Formula; Space group; Theory; Result
niobium tetratelluride; P4/mcc; PBE; unit cell volume (10 atoms) 303.8 Å³
Sc2Al; P63/mmc; LAK; "unit cell volume (Z = 2) 129.7 Å³; volume per atom 21.62 Å³"
TiV2O6; Pnnm; r²SCAN+U; "unit cell volume 181.1 Å³; number of formula units Z 2"
ScLaB2O6; R-3; r2SCAN; unit cell volume (hexagonal axes, Z = 3) 355.3 Å³
ZnPdSr; P-6m2; PBEsol; "unit cell volume 69.47 Å³; number of atoms in the cell 3; volume per atom 23.16 Å³"
MoMnIn2O6; R3; r2SCAN; "unit cell volume (hexagonal axes) 362.9 Å³; number of formula units Z 3"
tetragonal gadolinium orthoniobate; -; PET-OMat-S (machine-learned potential); unit cell volume (Z = 4) 318.0 Å³
Nb2VO6; P42/mnm; r²SCAN+U; "unit cell volume 207.9 Å³; number of formula units Z 2; volume per atom 11.55 Å³"
CuPdBaGe2; I-4m2; r2SCAN; unit cell volume (10 atoms) 212.9 Å³
AlNi6Fe5; Immm; PET-OMat-S (machine-learned potential); "unit cell volume 271.8 Å³; number of formula units Z 2"
InSc3O; Pm-3m; PET-OMat-S (machine-learned potential); "unit cell volume 88.64 Å³; number of formula units Z 1"
Lu2Ba2O5; Ima2; PBEsol; "unit cell volume (36 atoms) 626.6 Å³; volume per atom 17.41 Å³"
silver thioaluminate; R-3m; PET-OMat-S+D3(BJ) (machine-learned potential); "unit cell volume (hexagonal axes) 231.0 Å³; number of atoms in the cell 12"
Al2CoRu; P4/mmm; MACE-MPA-0 (machine-learned potential); unit cell volume (4 atoms) 50.86 Å³
BeCd3Te4; I-42m; PBEsol; "unit cell volume 489.5 Å³; number of atoms in the cell 16"
diarsenic triselenide; C2/m; PBE+D3(BJ); "unit cell volume 457.8 Å³; number of atoms in the cell 20"